η-Ni3Ti, T/K = 600
functional: r2SCAN
remark: metallic, and in good metals electrons carry most of the heat; by r2SCAN, their part is 31 W/(m K) at 300 K; the lattice part leaves out scattering by electrons, so may be too high
lattice thermal conductivity: 8.3 W/(m K)
isotopically pure lattice thermal conductivity: 8.7 W/(m K)
lattice thermal conductivity in 100 nm grains: 7.0 W/(m K)
lattice thermal diffusivity: 2.3 mm²/s
isochoric heat capacity: 3.56 MJ/(m³ K)
heat capacity weighted anharmonic linewidth percent of frequency: 0.91

rhombohedral Pu3TlBr8 in R-3m
functional: r²SCAN+U
field gradient Vzz (Tl): -7.04 ×10²¹ V/m²
field gradient's asymmetry (Tl): 0.09